Computed values

When HfSnO$_{4}$ [Cmmm] is calculated with r2SCAN, of the electrons alone, at long wavelengths, the birefringence δ is 0.131 and the refractive index (RI) is 2.044.